ZrSe (Pnma) by r2SCAN -> elastic constant (C11) 182 GPa, elastic constant (C12) 88.0 GPa, elastic constant (C13) 102 GPa, elastic constant (C22) 172 GPa, elastic constant (C23) 64.2 GPa, elastic constant (C33) 159 GPa
Ga<sub>3</sub>Pd<sub>2</sub>IrMg<sub>3</sub> (P-62m) by r2SCAN -> elastic constant (C11) 185 GPa, elastic constant (C12) 98.9 GPa, elastic constant (C13) 85.5 GPa, elastic constant (C33) 110 GPa, elastic constant (C44) 54.6 GPa